First-principles data

Task: estimate the diffusion Monte Carlo on cohesion (with LDA's fixed nodes) result for Mg(NH3)2Cl2 [Imma].
Answer: DMC atomization energy per atom 3.49 eV/atom